* Er8Mn7O24 (P-1): r2SCAN+U (remark: 4f moments left out) magnetic moment 25.00 μB per formula unit
* TaNbTe2I2 (Cm, monoclinic): r2SCAN+rVV10 magnetic moment per formula unit 0.00 μB